{"formula": "Mn3AsN", "sg": "I4/mcm", "xc": "DFT (r2SCAN)", "density ρ [g cm⁻³]": 6.15}
{"formula": "PbSrBa2Se4", "sg": "P2/m", "xc": "evGW0@r²SCAN", "calculated maximum bandgap in the neighbourhood of the Fermi energy [eV]": 3.364, "calculated energy separation between the highest filled and lowest empty states [eV]": 3.364}
{"formula": "V2Cu2BaO8", "sg": "P-1", "xc": "r²SCAN+U", "magnitude of e²qQ/h at the Cu site [MHz]": 92.4, "frequency of the uppermost Cu NQR line [MHz]": 46.3, "vanadium electric field gradient (V_zz) [×10²¹ V/m²]": 1.63, "asymmetry parameter η of the V EFG tensor": 0.75, "magnitude of e²qQ/h at the V site [MHz]": 2.06, "frequency of the uppermost V NQR line [MHz]": 0.414}
{"formula": "V2NiBiO8", "sg": "P-3m1", "xc": "r²SCAN+U", "E_hull [meV per atom]": 142, "density ρ [g cm⁻³]": 4.99, "heat of formation with spin-orbit effects included [eV per atom]": -1.749}
{"formula": "β-Mo2SmRbO8", "case": "Sm vacancy", "xc": "r²SCAN with HSE06 band edges", "remark": "further charges may be stable", "N_unpaired (excluding 4f, q = +1)": 0.00, "N_unpaired (excluding 4f, q = 0)": 1, "N_unpaired (excluding 4f, q = -1)": 0.00, "N_unpaired (excluding 4f, q = -2)": 1, "N_unpaired (excluding 4f, q = -3)": 0.00}
{"formula": "aluminate sodalite Al6Cd4O12Te", "case": "electrons", "xc": "HSE06 + spin-orbit coupling", "thermopower at room temperature for a doping level of 1e+18 cm⁻³ [uV/K]": -361, "thermopower at room temperature for a doping level of 1e+19 cm⁻³ [uV/K]": -175, "thermopower at room temperature for a doping level of 1e+20 cm⁻³ [uV/K]": -50}
{"formula": "Ni4As", "sg": "I4/m", "xc": "DFT (r2SCAN)", "real part of the relative permittivity at 633 nm": -6.6, "imaginary dielectric function ε_2(633 nm)": 16}
{"formula": "InRuNbMg", "sg": "F-43m", "xc": "DFT (r2SCAN)", "Fröhlich coupling constant α for electrons": 0.263, "electron polaron binding energy [meV]": 7.7, "electron polaron mass [m₀]": 0.48, "Fröhlich α (holes)": 0.300, "E_bind of the hole polaron [meV]": 8.8, "m_pol (holes) [m₀]": 0.67}
{"formula": "NpNaO3", "sg": "Cc", "xc": "r²SCAN+U", "avg. Bader charge (Na) [e]": 0.89, "avg. Bader charge (Np) [e]": 2.70, "avg. Bader charge (O) [e]": -1.20}
{"formula": "NiICl", "sg": "C2/m", "xc": "hybrid DFT (HSE06)", "calculated bandgap energy [eV]": 2.39}
{"formula": "glassy Zn30.4Al15.7O53.9", "xc": "r²SCAN+rVV10", "remark": "a learned potential made the glass", "Cahill–Pohl κ_min at room temperature [W m-1 K-1]": 1.1, "glass-limit thermal conductivity from Cahill's formula for T ≫ Θ_D [W m-1 K-1]": 1.2, "longitudinal wave velocity [km s⁻¹]": 5.67, "transverse acoustic velocity [km s⁻¹]": 2.91}
{"formula": "Ni2Zr2As3", "sg": "C2/m", "xc": "DFT (r2SCAN)", "interband imaginary permittivity ε″ at 0.5 eV": 55, "interband imaginary permittivity ε″ at 0.75 eV": 42, "interband imaginary permittivity ε″ at 1 eV": 37, "interband imaginary permittivity ε″ at 1.25 eV": 27, "interband imaginary permittivity ε″ at 1.5 eV": 22, "interband imaginary permittivity ε″ at 2 eV": 17}
{"formula": "PtRhZr6", "sg": "R-3", "xc": "DFT (r2SCAN)", "ħω_p [eV]": 3.55, "Fermi velocity v_F (rms) [×10⁵ m/s]": 2.92, "ρλ [×10⁻¹⁶ Ω m²]": 12.2, "minimum plasma energy ħω_p [eV]": 3.34, "maximum plasma frequency [eV]": 3.64, "ρλ along the most favorable axis [×10⁻¹⁶ Ω m²]": 11.8}
{"formula": "NbMg2LaN4", "sg": "Pmn21", "case": "substitutional Ca on the La site", "xc": "hybrid DFT (HSE06)", "remark": "further charges may be stable", "E(1−/0) - E_VBM [eV]": 0.32, "E_CBM - E(1−/0) [eV]": 3.18}
{"formula": "Zn4Co2La3", "sg": "C2/m", "xc": "DFT (r2SCAN)", "cobalt electric field gradient (V_zz) [×10²¹ V/m²]": 3.36, "asymmetry parameter η of the Co EFG tensor": 0.24, "magnitude of e²qQ/h at the Co site [MHz]": 34.2, "frequency of the uppermost Co NQR line [MHz]": 7.28}
{"formula": "Pd8Ir", "sg": "I4/mmm", "xc": "DFT (r2SCAN)", "average volume per atom [Å³ per atom]": 14.9}